Computed values

According to r2SCAN+D3(BJ), tetragonal FeO4 (space group #121) (on the lattice of RuO4) has a polycrystalline shear modulus in the Voigt-Reuss-Hill approximation of 3.62 GPa, a VRH Young's modulus of 8.58 GPa, a stiffness matrix element C11 of 12.99 GPa, a stiffness matrix element C12 of -1.39 GPa and a stiffness matrix element C13 of 1.96 GPa.